DFT results

| crystal | space group | method | result |
|---|---|---|---|
| ordered AlP0.2As0.4Sb0.4 | Imm2, orthorhombic | PET-OMat-S (machine-learned potential) | volume of the unit cell 509.3 Å³; number of atoms in the cell 20; volume per atom 25.47 Å³ |
| Mg2In2Se4S | P-3m1, trigonal | HSEsol | volume of the unit cell (9 atoms) 222.4 Å³ |
| LaPdZn2Si | Imm2 | r2SCAN meta-GGA | volume of the unit cell 188.2 Å³; number of formula units Z 2; volume per atom 18.82 Å³ |
| Zr2Ta3B14 | Amm2 | r2SCAN meta-GGA | volume of the unit cell (38 atoms) 342.0 Å³; volume per atom 9.000 Å³ |
| Ca2BiScO6 | P21/c | r2SCAN+rVV10 | volume of the unit cell (Z = 2) 254.8 Å³ |
| TiTaGe2Si2 | F222 | vdW-DF3-opt2 | volume of the unit cell (Z = 4) 363.4 Å³ |
| Ti2RuPtBi2 intermetallic | I-42d, tetragonal | DFT (PBEsol) | volume of the unit cell (24 atoms) 486.6 Å³ |
| calcium aluminum oxide Ca12Al14O33 | I-4, tetragonal | B3LYP | volume of the unit cell 1745 Å³; number of atoms in the cell 118; volume per atom 14.79 Å³ |
| AgHg2InSe4 | Cm | r2SCAN meta-GGA | volume of the unit cell 460.6 Å³; number of formula units Z 2 |
| scandium silicide ScSi2 | P6/mmm, hexagonal | MACE-MPA-0 (machine-learned potential) | volume of the unit cell (3 atoms) 50.59 Å³; volume per atom 16.86 Å³ |
| LiGeI3 | Cm, monoclinic | r2SCAN+D4 | volume of the unit cell 382.0 Å³; number of atoms in the cell 10; volume per atom 38.20 Å³ |
| ordered Ba0.5Sr0.5AuSF | P4mm, tetragonal | PET-MAD-S 1.6 (machine-learned potential) | volume of the unit cell 160.5 Å³; number of atoms in the cell 8 |